Simulation summary

Calculations on antiperovskite Lu$_3$InN (space group Pm$\bar{3}$m) with r2SCAN yield a resistivity ρ at 300 K of 23.0 micro-ohm cm.
With PBEsol, we obtain for L10 MnGa (space group P4/mmm) (+2% uniaxial strain along [110]) (remark: not the ground state) an average DOS within approximately ±0.4 eV of the Fermi level of 1.285 states/eV per atom, a highest spin magnetic moment among all atomic sites of 2.208 μB, an elastic strain energy of -5.815 meV atom⁻¹ and a tension-positive uniaxial stress of -0.595 GPa.